First-principles data

With r²SCAN, we obtain for HfWO5 (Pm) a conventional cell volume (7 atoms) of 94.91 Å³.
Calculations on Y3In2Sc2N7 (R3m) with r²SCAN yield a conventional cell volume (hexagonal axes, 42 atoms) of 550.6 Å³.
Calculations on wurtzite ZnSe with GGA-PBEsol yield a conventional cell volume (Z = 2) of 91.17 Å³.
Calculations on Rb10Cs4Si4Te3F24 (R-3m) with r²SCAN yield a conventional cell volume (hexagonal axes, 135 atoms) of 3316 Å³ and a volume per atom of 24.56 Å³.
Calculations on GeSc2Se2Te2 (Imm2) with MACE-MPA-0 (machine-learned potential) yield a conventional cell volume (14 atoms) of 380.8 Å³.
With MACE-MPA-0 (machine-learned potential), we obtain for SnSi5 (I-4m2) a conventional cell volume of 272.6 Å³ and a number of atoms in the cell of 12.
Calculations on AgBS2 (I-42d) with GGA-PBEsol yield a conventional cell volume of 250.8 Å³, a number of atoms in the cell of 16 and a volume per atom of 15.68 Å³.
With GGA-PBEsol, we obtain for Al14Co16SiB (Cm) a conventional cell volume (Z = 2) of 700.2 Å³.
With PBEsol+D3(BJ)-ATM, we obtain for Nb2C (P-3m1) a conventional cell volume of 40.53 Å³ and a number of formula units Z of 1.
Calculations on In5ZnHf2Li4 (I4/mmm) with HISS yield a conventional cell volume (Z = 2) of 448.2 Å³.
Calculations on TlScSe2 (R-3m) with GGA-PBEsol yield a conventional cell volume (hexagonal axes, 12 atoms) of 299.9 Å³.
Calculations on VBiSr2O6 (Cmc21) with r²SCAN yield a conventional cell volume (40 atoms) of 661.6 Å³.